DFT (r2SCAN) run on La3Cu4 in Cmcm finished: interband ε2 (3 eV) = 9.3, interband ε2 (5 eV) = 6.0
DFT (r2SCAN) run on Ca5Cu2Zn in No. 140 finished: interband ε2 (3 eV) = 2.9, interband ε2 (5 eV) = 3.2
r2SCAN+rVV10 run on LaMg2Bi2 in No. 63 finished: interband ε2 (3 eV) = 20, interband ε2 (5 eV) = 5.6
DFT (r2SCAN) run on YRuAl11 in No. 12 finished: interband ε2 (3 eV) = 19, interband ε2 (5 eV) = 6.6
DFT (r2SCAN) run on NaGa4 in No. 139 finished: interband ε2 (3 eV) = 26, interband ε2 (5 eV) = 5.9
DFT (r2SCAN) run on Ni2ZnGe in No. 123 finished: interband ε2 (3 eV) = 6.6, interband ε2 (5 eV) = 10
DFT (r2SCAN) run on Y4Cu2Ga5 in No. 10 finished: interband ε2 (0.5 eV) = 71, interband ε2 (0.75 eV) = 47, interband ε2 (1 eV) = 34, interband ε2 (1.25 eV) = 24, interband ε2 (1.5 eV) = 20, interband ε2 (2 eV) = 15
DFT (r2SCAN) run on Sr2Pd3PtIn4 in P-4m2 finished: interband ε2 (3 eV) = 5.6, interband ε2 (5 eV) = 5.0
DFT (r2SCAN) run on Mg4Zn3 in No. 139 finished: interband ε2 (3 eV) = 4.2, interband ε2 (5 eV) = 0.85
DFT (r2SCAN) run on NiAu2Zn4 in No. 139 finished: interband ε2 (3 eV) = 6.6, interband ε2 (5 eV) = 5.5
DFT (r2SCAN) run on Zr2Rh3Zn in P-3m1 finished: interband ε2 (3 eV) = 18, interband ε2 (5 eV) = 14
DFT (r2SCAN) run on Ba2CuGa5 in Cmcm finished: interband ε2 (0.5 eV) = 24, interband ε2 (0.75 eV) = 30, interband ε2 (1 eV) = 23, interband ε2 (1.25 eV) = 22, interband ε2 (1.5 eV) = 24, interband ε2 (2 eV) = 21
DFT (r2SCAN) run on NbW in No. 227 finished: interband ε2 (0.5 eV) = 53, interband ε2 (0.75 eV) = 35, interband ε2 (1 eV) = 20, interband ε2 (1.25 eV) = 19, interband ε2 (1.5 eV) = 23, interband ε2 (2 eV) = 22
DFT (r2SCAN) run on Y3MgRh2 in No. 123 finished: interband ε2 (0.5 eV) = 69, interband ε2 (0.75 eV) = 41, interband ε2 (1 eV) = 23, interband ε2 (1.25 eV) = 16, interband ε2 (1.5 eV) = 14, interband ε2 (2 eV) = 9.2
DFT (r2SCAN) run on Mg3Rh5Si2 in No. 127 finished: interband ε2 (0.5 eV) = 79, interband ε2 (0.75 eV) = 43, interband ε2 (1 eV) = 28, interband ε2 (1.25 eV) = 22, interband ε2 (1.5 eV) = 20, interband ε2 (2 eV) = 16
DFT (r2SCAN) run on PdAuGa2 in C2/m finished: interband ε2 (3 eV) = 13, interband ε2 (5 eV) = 6.7